Simulation summary

Crystal; Space group; Functional; Electric field gradient Vzz at Gd [×10²¹ V/m²]; Electric field gradient asymmetry η at the gadolinium nucleus; Magnitude of the Gd quadrupole coupling constant [MHz]; Highest Gd NQR frequency [MHz]; Electric field gradient Vzz at Si [×10²¹ V/m²]
GdPt2Si; Pnma; r²SCAN; -8.79; 0.30; 270; 137; 1.75